{"compound": "Ba2FeO3F", "space_group": "P4/nmm", "system": "(102) surface, ending in half a plane of O over Fe, half a plane of Ba, O, half a plane of O and F, from the bulk band edges", "method": "r²SCAN+U", "surface ionisation energy [eV]": 3.88}
{"compound": "C7H3AgN2O6 (010) surface", "space_group": "P21/c", "system": "terminated by O over ON, from the bulk band edges", "method": "r²SCAN+rVV10", "surface ionisation energy [eV]": 6.28}
{"compound": "C14H14CuN4O8", "space_group": "P-1", "system": "(01-1) surface, ending in H over H (out of CH), C (out of CH), O, H (out of CH), CN, C (out of CH) and CH, from the bulk band edges", "method": "HSE06", "surface ionisation energy [eV]": 5.95}
{"compound": "Rb2PuCl5 (110) surface", "space_group": "Pnma", "system": "terminated by Cl over Cl, from the bulk band edges", "method": "r²SCAN+rVV10", "surface ionisation energy [eV]": 5.58}
{"compound": "Sr5CaSe6 (131) surface", "space_group": "C2/m", "system": "terminated by Sr5CaSe6 over Sr5CaSe6, from the bulk band edges", "method": "HSE06", "surface ionisation energy [eV]": 5.06}
{"compound": "Mg2AlSbN4 (010) surface", "space_group": "Pmn21", "method": "r2SCAN", "surface ionisation energy [eV]": 4.92}
{"compound": "SrMoAsO6 (10-10) surface", "space_group": "P312", "system": "terminated by 2 O over Sr, from the bulk band edges", "method": "r²SCAN+U", "surface ionisation energy [eV]": 4.35}
{"compound": "Ru2Ge3 (001) surface", "space_group": "P-4c2", "system": "terminated by a half layer of RuGe2 over Ru, from the bulk band edges", "method": "r2SCAN", "surface ionisation energy [eV]": 4.46}